Simulation summary

formula & space group & theory & result \\
\hline
BaAuNiF6 & C2 & DFT-PBEsol & unit cell volume 299.3 Å³; number of formula units Z 2 \\
InGa2NAs2 & P3m1 & DFT (r2SCAN) & unit cell volume (Z = 2) 246.8 Å³ \\
BiTe & P-3m1 & optB86b-vdW & unit cell volume (Z = 6) 416.4 Å³ \\
KGeI3 (potassium germanium triiodide) & R3m & PET-OMat-S (machine-learned potential) & unit cell volume (hexagonal axes) 693.0 Å³; number of atoms in the cell 15 \\
1T-tantalum disulphide & P-3m1 & r²SCAN+rVV10 & unit cell volume (3 atoms) 58.38 Å³ \\
C18H14O2S2 & P-1 & r²SCAN+D3(BJ) & unit cell volume (36 atoms) 367.0 Å³ \\
Sr2ZrHfO6 & I4/m & DFT-PBE & unit cell volume 281.1 Å³; number of atoms in the cell 20 \\
Ga2AlPN2 & I-4m2 & DFT-PBEsol & unit cell volume 161.9 Å³; number of atoms in the cell 12 \\